Computed values

Within PBE, MgZn2Se3 in P3m1 is found to have a unit cell volume (12 atoms) of 295.9 Å³ and a volume per atom of 24.66 Å³.
Within PBEsol, TlInNP in R3m is found to have a volume of the conventional unit cell (hexagonal axes) of 250.4 Å³ and a number of formula units Z of 3.
Sr2Mg2ZnCu3Si4 in Cm was studied in r²SCAN, where its volume of the conventional unit cell (Z = 2) equals 446.9 Å³.
SrPtSn2Si in I4mm was studied in LDA+U, where its unit cell volume (Z = 2) equals 224.5 Å³.
BaO in F-43m was studied in PET-OMAD-S (machine-learned potential), where its cell volume (8 atoms) equals 205.5 Å³ and its volume per atom equals 25.68 Å³.
Within r²SCAN+rVV10, RbLiSc2S4 in R-3m is found to have a volume of the conventional unit cell (hexagonal axes) of 497.8 Å³ and a number of formula units Z of 3.
Within mBEEF, HfPt2Ga in P6_3/mmc is found to have a volume of the unit cell of 131.4 Å³, a number of atoms in the cell of 8 and a volume per atom of 16.43 Å³.
B2 ScAg in Pm-3m was studied in PET-OMat-S (machine-learned potential), where its unit cell volume equals 40.61 Å³ and its number of formula units Z equals 1.
Within PET-OMat-S (machine-learned potential), Pd3Cu in Pm-3m is found to have a unit cell volume (Z = 1) of 58.02 Å³.
Ta5Nb in P4/mmm was studied in r²SCAN, where its cell volume (6 atoms) equals 108.2 Å³ and its volume per atom equals 18.04 Å³.
Within r²SCAN, tetragonal NaTaO3 in P4/mbm is found to have a unit cell volume (10 atoms) of 118.8 Å³.
Within r²SCAN, InGaTe2 in P6_3mc is found to have a cell volume of 276.4 Å³ and a number of formula units Z of 2.
La3SbAsN in P2_1/m was studied in r²SCAN+rVV10, where its cell volume V (12 atoms) equals 375.2 Å³ and its volume per atom equals 31.27 Å³.
SnGe3 in Pmn2_1 was studied in GFN1-xTB (tight binding), where its conventional cell volume equals 208.3 Å³ and its number of formula units Z equals 2.
Within HISS, Ca3EuSn8 in P-3m1 is found to have a conventional cell volume (12 atoms) of 371.2 Å³.
Within LDA, V3Ru in Pm-3n is found to have a cell volume of 102.6 Å³ and a number of formula units Z of 2.